We ran HSE06 with spin–orbit coupling on conduction-band electrons in Zn3WN4 (space group #121) and found that its S at carrier concentration 1e+18 cm⁻³ and T = 600 K is -624 μV K⁻¹, its S at carrier concentration 1e+19 cm⁻³ and T = 600 K is -426 μV K⁻¹, its S at carrier concentration 1e+20 cm⁻³ and T = 600 K is -236 μV K⁻¹ and its S at carrier concentration 1e+21 cm⁻³ and T = 600 K is -89 μV K⁻¹.
When electrons in Al2O3 (space group Pbcn) is calculated with r²SCAN with spin–orbit coupling, the S at carrier concentration 1e+18 cm⁻³ and T = 600 K is -459 μV K⁻¹, the S at carrier concentration 1e+19 cm⁻³ and T = 600 K is -265 μV K⁻¹ and the S at carrier concentration 1e+20 cm⁻³ and T = 600 K is -101 μV K⁻¹.
We ran HSE06 with spin–orbit coupling on p-type carriers in Mg2ZnSe2S (space group #36) and found that its S at carrier concentration 1e+18 cm⁻³ and T = 600 K is 652 μV K⁻¹, its S at carrier concentration 1e+19 cm⁻³ and T = 600 K is 455 μV K⁻¹, its S at carrier concentration 1e+20 cm⁻³ and T = 600 K is 264 μV K⁻¹ and its S at carrier concentration 1e+21 cm⁻³ and T = 600 K is 109 μV K⁻¹.
We ran HSE06 with spin–orbit coupling on p-type carriers in high-pressure clinoenstatite (MgSiO3) and found that its S at carrier concentration 1e+18 cm⁻³ and T = 600 K is 779 μV K⁻¹, its S at carrier concentration 1e+19 cm⁻³ and T = 600 K is 581 μV K⁻¹, its S at carrier concentration 1e+20 cm⁻³ and T = 600 K is 383 μV K⁻¹ and its S at carrier concentration 1e+21 cm⁻³ and T = 600 K is 188 μV K⁻¹.